[r²SCAN] Al4NiPdSr2 (Amm2, No. 38): ε_2^inter(0.5 eV) = 70, ε_2^inter(0.75 eV) = 54, ε_2^inter(1 eV) = 28, ε_2^inter(1.25 eV) = 18, ε_2^inter(1.5 eV) = 13, ε_2^inter(2 eV) = 8.7
[r²SCAN] Ni4Sc2Si4Y (Immm, No. 71): ε_2^inter(3 eV) = 15, ε_2^inter(5 eV) = 8.7
[r²SCAN] Ca2Cu4GaSi3 (P-4m2, No. 115): ε_2^inter(0.5 eV) = 50, ε_2^inter(0.75 eV) = 31, ε_2^inter(1 eV) = 17, ε_2^inter(1.25 eV) = 17, ε_2^inter(1.5 eV) = 14, ε_2^inter(2 eV) = 12
[r²SCAN] Cu6PdPt2 (R-3m, No. 166): ε_2^inter(0.5 eV) = 30, ε_2^inter(0.75 eV) = 47, ε_2^inter(1 eV) = 40, ε_2^inter(1.25 eV) = 33, ε_2^inter(1.5 eV) = 28, ε_2^inter(2 eV) = 21
[r²SCAN] AlB2Ni5Sc2 (P4/mbm, No. 127): ε_2^inter(3 eV) = 13, ε_2^inter(5 eV) = 9.8
[r²SCAN] Au4Ga2Sc3Zn2 (P-3m1, No. 164): ε_2^inter(0.5 eV) = 74, ε_2^inter(0.75 eV) = 50, ε_2^inter(1 eV) = 36, ε_2^inter(1.25 eV) = 32, ε_2^inter(1.5 eV) = 22, ε_2^inter(2 eV) = 16
[r²SCAN] AlIr3Sc2 (P63/mmc, No. 194): ε_2^inter(0.5 eV) = 80, ε_2^inter(0.75 eV) = 55, ε_2^inter(1 eV) = 46, ε_2^inter(1.25 eV) = 41, ε_2^inter(1.5 eV) = 31, ε_2^inter(2 eV) = 18
[r²SCAN] B10Ce2Ni (Pbam, No. 55): ε_2^inter(0.5 eV) = 55, ε_2^inter(0.75 eV) = 34, ε_2^inter(1 eV) = 22, ε_2^inter(1.25 eV) = 18, ε_2^inter(1.5 eV) = 18, ε_2^inter(2 eV) = 13
[r²SCAN] InS2Ti (C2/m, No. 12): ε_2^inter(0.5 eV) = 18, ε_2^inter(0.75 eV) = 25, ε_2^inter(1 eV) = 17, ε_2^inter(1.25 eV) = 15, ε_2^inter(1.5 eV) = 9.5, ε_2^inter(2 eV) = 11
[r²SCAN] Rh12Sc2Si7 (P-3, No. 147): ε_2^inter(3 eV) = 11, ε_2^inter(5 eV) = 8.4
[r²SCAN] CuGa3Nd (I4mm, No. 107): ε_2^inter(0.5 eV) = 36, ε_2^inter(0.75 eV) = 46, ε_2^inter(1 eV) = 37, ε_2^inter(1.25 eV) = 41, ε_2^inter(1.5 eV) = 28, ε_2^inter(2 eV) = 31
[r²SCAN] Ag7Au2In2 (C2/m): ε_2^inter(0.5 eV) = 109, ε_2^inter(0.75 eV) = 60, ε_2^inter(1 eV) = 43, ε_2^inter(1.25 eV) = 29, ε_2^inter(1.5 eV) = 18, ε_2^inter(2 eV) = 7.5
[r2SCAN+rVV10] Se4SnTi (P2/m, No. 10): ε_2^inter(0.5 eV) = 3.1, ε_2^inter(0.75 eV) = 9.3, ε_2^inter(1 eV) = 12, ε_2^inter(1.25 eV) = 9.8, ε_2^inter(1.5 eV) = 8.3, ε_2^inter(2 eV) = 9.2
[r²SCAN] La4P3O4 (Amm2): ε_2^inter(0.5 eV) = 0.00, ε_2^inter(0.75 eV) = 0.10, ε_2^inter(1 eV) = 0.07, ε_2^inter(1.25 eV) = 0.07, ε_2^inter(1.5 eV) = 0.84, ε_2^inter(2 eV) = 0.92
[r²SCAN] BCY (C2/m, No. 12): ε_2^inter(3 eV) = 5.9, ε_2^inter(5 eV) = 4.6
[r²SCAN] BiY6Zn2 (Immm, No. 71): ε_2^inter(0.5 eV) = 60, ε_2^inter(0.75 eV) = 51, ε_2^inter(1 eV) = 35, ε_2^inter(1.25 eV) = 28, ε_2^inter(1.5 eV) = 20, ε_2^inter(2 eV) = 15
[r²SCAN] NPTi3 (Cmcm, No. 63): ε_2^inter(3 eV) = 12, ε_2^inter(5 eV) = 10
[r²SCAN] Sr2NiAs2 (C2/m): ε_2^inter(3 eV) = 5.9, ε_2^inter(5 eV) = 6.7
[r²SCAN] AlCLaRu2 (Cmcm, No. 63): ε_2^inter(0.5 eV) = 46, ε_2^inter(0.75 eV) = 31, ε_2^inter(1 eV) = 35, ε_2^inter(1.25 eV) = 32, ε_2^inter(1.5 eV) = 25, ε_2^inter(2 eV) = 20
[r²SCAN] PtSrZn (Pnma, No. 62): ε_2^inter(3 eV) = 11, ε_2^inter(5 eV) = 3.6
[r²SCAN] AlPd2Zr (R-3m, No. 166): ε_2^inter(3 eV) = 9.8, ε_2^inter(5 eV) = 12
[r²SCAN] Ga2La7Ru2 (Imm2, No. 44): ε_2^inter(0.5 eV) = 68, ε_2^inter(0.75 eV) = 63, ε_2^inter(1 eV) = 44, ε_2^inter(1.25 eV) = 36, ε_2^inter(1.5 eV) = 30, ε_2^inter(2 eV) = 26
[r²SCAN] MoTi (Amm2, No. 38): ε_2^inter(0.5 eV) = 140, ε_2^inter(0.75 eV) = 96, ε_2^inter(1 eV) = 60, ε_2^inter(1.25 eV) = 38, ε_2^inter(1.5 eV) = 29, ε_2^inter(2 eV) = 23
[r²SCAN] MgZrRh2 (P4/mmm): ε_2^inter(0.5 eV) = 55, ε_2^inter(0.75 eV) = 48, ε_2^inter(1 eV) = 42, ε_2^inter(1.25 eV) = 37, ε_2^inter(1.5 eV) = 29, ε_2^inter(2 eV) = 16
[r²SCAN] Ru (Fm-3m): ε_2^inter(3 eV) = 23, ε_2^inter(5 eV) = 4.2
[r²SCAN] FeGa2SrZn (P4/mmm, No. 123): ε_2^inter(3 eV) = 18, ε_2^inter(5 eV) = 5.9
[r²SCAN] La2Pt4AuP3 (P-4m2): ε_2^inter(3 eV) = 14, ε_2^inter(5 eV) = 8.1
[r²SCAN] Au3Sb2Sn (I4/mmm, No. 139): ε_2^inter(0.5 eV) = 72, ε_2^inter(0.75 eV) = 54, ε_2^inter(1 eV) = 51, ε_2^inter(1.25 eV) = 75, ε_2^inter(1.5 eV) = 39, ε_2^inter(2 eV) = 22
[r²SCAN] C3NSc8Se3 (R-3m, No. 166): ε_2^inter(0.5 eV) = 24, ε_2^inter(0.75 eV) = 6.7, ε_2^inter(1 eV) = 2.7, ε_2^inter(1.25 eV) = 2.4, ε_2^inter(1.5 eV) = 4.2, ε_2^inter(2 eV) = 7.7
[r²SCAN] IrRh2Ta (P4/mmm, No. 123): ε_2^inter(3 eV) = 37, ε_2^inter(5 eV) = 12
[r²SCAN] O6Pt2Y (P-31m, No. 162): ε_2^inter(3 eV) = 2.2, ε_2^inter(5 eV) = 5.9
[r²SCAN] Ag2Hf3Zr (P4mm, No. 99): ε_2^inter(0.5 eV) = 30, ε_2^inter(0.75 eV) = 39, ε_2^inter(1 eV) = 35, ε_2^inter(1.25 eV) = 25, ε_2^inter(1.5 eV) = 29, ε_2^inter(2 eV) = 19